| compound | symmetry | system | functional | remark | result |
|---|---|---|---|---|---|
| SrNiAl4Si2 (10-14) | No. 166 | treated as non-magnetic | r²SCAN | - | γ_surf 0.96 J m⁻² |
| SrCa2Ag6 | No. 191 | - | r²SCAN | - | dNN(Ag–Ag) 2.70 Å; nearest-neighbour bond length d(Ca–Ag) 3.31 Å; nearest-neighbour bond length d(Sr–Ag) 3.34 Å |
| N-phase NaNbO3 | - | - | r2SCAN + SOC | - | spin splitting ΔEVB 0.00 meV; magnitude of the conduction-band spin splitting 33 meV; spin-splitting coefficient α for conduction electrons 0.09 eV Å |
| non-crystalline WO (atomic ratio W:O = 25:75) | - | Na at an interstitial site (Na_i), mean value for the sites sampled | HSE | this method failed its lab check; a learned potential made the glass; the carrier often lies away from the defect | (+/0) defect level above the top of the valence band 3.33 eV; (+/0) defect level below the bottom of the conduction band 0.44 eV |